Al2 S1 Se1 Te1 (Cm) was studied in r²SCAN, where its heat of formation equals -0.89 eV per atom. Within r²SCAN, Ba1 Na2 O6 Se2 (P-1) is found to have a heat of formation of -1.73 eV per atom. Within SOGGA, Au1 Ge1 La2 Si1 Zn1 (P3m1) (superlattice with 2/2 periodicity) is found to have a heat of formation of -0.77 eV per atom. A disordered solid solution of Hf0.5Ti0.5B2 (P6/mmm) was studied in r²SCAN, where its heat of formation equals -1.07 eV per atom. Within HSE, Al8 Sr3 Y1 (P3m1) (remark: doubtful: it includes the strain energy of another functional's geometry) is found to have a heat of formation of -0.30 eV per atom. Sr3Al2O6 (I4/mmm) was studied in WC (remark: doubtful: it includes the strain energy of another functional's geometry), where its heat of formation equals -3.00 eV per atom. Measurements on Sr3Al2O6 (Pa-3) find a formation enthalpy of -844.79 kcal/mol (298 K). Within GGA-PBEsol, Al2 As2 Ga3 In1 Sb4 (P1) is found to have a heat of formation of -0.16 eV per atom. Ga1 Ru3 Sc2 (Cmmm) was studied in r²SCAN, where its heat of formation equals -0.53 eV per atom.